Calculated properties

r2SCAN gives tetragonal AcRhSi<sub>3</sub> in P4/nmm a unit cell volume of 188.5 Å³ and a number of formula units Z of 2.
r2SCAN gives trigonal Na<sub>3</sub>Os<sub>5</sub>Pb<sub>2</sub> in P-3m1 a cell volume of 1728 Å³, a number of atoms in the cell of 80 and a volume per atom of 21.60 Å³.